compound; theory; work of separation [J/m²]; shortest distance across [Å]; interface dipole [eV]
MgI2(01-11)/Tb2O2Te(101) interface; r²SCAN+rVV10; 0.692; 1.96; 1.95
ZrOS(110)/InSb(110) interface; r²SCAN+rVV10; 0.42; 2.48; 0.22